Simulation summary

Mg3TaPt12 (P4/mmm); r2SCAN; atomic volume 15.3 Å³/atom
a-O0.7143Ta0.2857, S_O center, average over sites, Fermi level at the valence band maximum, referenced to orthorhombic S8 and the O2 molecule; r2SCAN (remark: the same calculation in HSE06 failed its lab check; a learned potential made the glass); formation energy of the +2 charge state 0.27 eV; formation energy of the +1 charge state 2.14 eV; formation energy of the 0 charge state 3.31 eV; formation energy of the -1 charge state 6.97 eV